Calculated properties

Task: estimate the Boltzmann equation in r2SCAN result for NaGaGe2O6 [C2/c].
Answer: wave-like tunneling fraction of the lattice thermal conductivity at 300 K from the Boltzmann transport equation with r2SCAN 15.23 %, anisotropy factor κ_lat(max)/κ_lat(min) at T = 300 K from the BTE with the r2SCAN meta-GGA 1.56, lowest directional κL at 300 K (r2SCAN, phonon BTE) 3.00 W/(m·K), mean ratio of phonon line width to phonon frequency at 300 K (DFT-BTE, r2SCAN) 2.96 % and average κL (r2SCAN, 300 K) 3.7 W/(m·K)